First-principles data

* tetragonal Pt₁₂Ni₂Ru (I4/m, tetragonal): DFT (PBEsol) cell volume 430.9 Å³, number of atoms in the cell 30
* monoclinic Ti₅FeN₆ (C2/m, monoclinic): MACE-MPA-0 (machine-learned potential) (remark: not the ground state) cell volume 224.2 Å³, number of formula units Z 2
* triclinic CuAl₂SiO₆ (P1, triclinic): r²SCAN+U cell volume 85.90 Å³, number of formula units Z 1
* ZnIn4P4S (R3m): HSE12s cell volume (hexagonal axes, Z = 3) 739.8 Å³, volume per atom 24.66 Å³